crystal & space group & theory & total spin moment [μB per formula unit] \\
\hline
Be4SiP4 & P-43m & DFT (r2SCAN) & 0.00 \\